Simulation summary

formula & space group & case & theory & remark & result & measured \\
\hline
cubic Be1 O1 & F-43m & - & r2SCAN & - & lattice constant a 3.801 Å; density 3.024 g/cm³; mean distance to the nearest neighbour 1.646 Å; shortest distance from O to its first shell of neighbours 1.646 Å; longest distance from O to its first shell of neighbours 1.646 Å & Be1 O1 (P63mc): density 3.03 g/cm³ (293 K) \\
BaPdAuGaSn & P4/nmm & - & r2SCAN & - & nearest neighbours (Pd–Ga) 2.57 Å; nearest neighbours (Au–Ga) 2.62 Å; nearest neighbours (Au–Sn) 2.90 Å; nearest neighbours (Ba–Pd) 3.44 Å & - \\
cubic Cr1 F6 Fr2 Tl1 & Fm-3m & - & r2SCAN+U & - & mean electron effective mass 1.80 electron masses & - \\
LaPd9Zn3 & C2/m & - & r2SCAN & - & mean interband ε2 from 800 to 2500 nm 37 & - \\
hexagonal Ba2 Cl6 Sr1 & P-62m & - & r2SCAN+D3(BJ)-ATM & - & hole mass (harmonic mean over directions) 1.257 m_e & - \\
tetragonal ordered Hg0.5Zn0.5S & I-42d & - & r2SCAN & - & density 6.09 g/cm³; energy above competing phases 22 meV/atom; cohesive energy 2.55 eV/atom & - \\
monoclinic Au8 Ge3 La3 & C2/m & - & r2SCAN & - & plasma frequency 3.34 eV; rms Fermi velocity 4.92 ×10⁵ m/s; resistivity times mean free path 23.1 ×10⁻¹⁶ Ω m²; lowest plasma frequency 2.86 eV; highest plasma frequency 3.75 eV; resistivity times mean free path along best axis 18.1 ×10⁻¹⁶ Ω m² & - \\
triclinic C2H9FeNO7P2 & P-1 & - & r2SCAN+U+rVV10 and HSE06 & - & strongest infrared line 2537 cm-1; strongest infrared line's intensity 4789 km/mol; total infrared intensity 19184 km/mol; highest polar longitudinal frequency 3528 cm-1 & - \\
orthorhombic KNiVO4·H2O & Pmn21 & - & r2SCAN+U & - & electrons per atom (filled shells, O 2p) 5.0; band centre from the valence band top (filled shells, O 2p) -2.66 eV; electrons per atom (filled shells, H 1s) 0.4; band centre from the valence band top (filled shells, H 1s) -7.43 eV & - \\
orthorhombic Ga8 Ru3 Y3 & Immm & - & r2SCAN & - & states at the Fermi level 0.43 per eV per atom & - \\
CsTi3Bi5 & P6/mmm & - & LDA & - & volume 28 Å³ per atom & - \\
tetragonal Ba1 Ge2 Se4 Te1 & I4122 & - & r2SCAN+rVV10 & - & volume 31 Å³ per atom & - \\
tetragonal Al5 Cu1 Re8 & P4/mmm & - & r2SCAN & - & density 14.30 g/cm³; energy above competing phases 9 meV/atom; cohesive energy 6.17 eV/atom; states at Fermi level 0.41 per eV per atom & - \\
CrVO4-III & - & - & r2SCAN+U & - & electron mass (along c) 2.2 m_e; electron mass (along b) 2.8 m_e; electron mass (along a) 4.1 m_e & - \\
cubic Ag1 Mn4 Se8 & F-43m & - & r2SCAN+SOC & - & orbital moments (spins along a, Ag) 0.005 μB; orbital moments (spins along a, Mn) 0.020 μB & - \\
rutile MgF2 & P42/mnm & -2% biaxial strain in the (001) plane & GW (G0W0 from PBE) & - & computed band gap 11.7 eV & unstrained MgF2 (P42/mnm): optical gap 11.8 eV (single crystal, approximate one-photon absorption edge) \\
BaAl4O7 & Pmn21 & Tm on Ba's site, in the growth that favours it most & r2SCAN with HSE06 band edges & further charges may be stable & formation energy with Fermi level at valence band top (charge +1) -2.09 eV; formation energy with Fermi level at valence band top (charge 0) 3.07 eV; formation energy with Fermi level at valence band top (charge -1) 9.49 eV & - \\
V5Ru4Ir & P4/mmm & - & r2SCAN & - & nearest neighbours (V–Ru) 2.53 Å; nearest neighbours (V–Ir) 2.68 Å & - \\
hcp Kr & P63/mmc & external pressure of 1.5 GPa & PET-OMat-S+D3(BJ) (machine-learned potential) & - & shear modulus (Hill average) 3.91 GPa; Young's modulus (Hill average) 11.16 GPa; elastic constant C11 30.50 GPa; elastic constant C12 23.08 GPa; elastic constant C13 20.96 GPa; elastic constant C33 32.65 GPa & - \\
Zr3Ni8Au & P3m1 & - & r2SCAN & - & mean Bader basin volume (Zr) 13.2 Å³; mean Bader basin volume (Ni) 12.8 Å³; mean Bader basin volume (Au) 19.3 Å³ & - \\
trigonal Hf1 S2 Sn1 Te2 & P-3m1 & (0001) plane strained biaxially by -2% & r2SCAN+D3(BJ) & - & strain normal to the (0001) plane 1.378 % & - \\
tetragonal Ga1 La1 Mg1 Pd2 & I-4m2 & - & TM & - & formation energy -0.6 eV per atom & - \\
orthorhombic Al2 In1 Ir2 Ni1 Ti3 & Amm2 & - & r2SCAN & - & permittivity at 633 nm (ε1) 2.8; permittivity at 633 nm (ε2) 27 & - \\
trigonal Al1 O3 Sn1 & P-31m & - & r2SCAN & - & mean electron effective mass 0.35 electron masses & - \\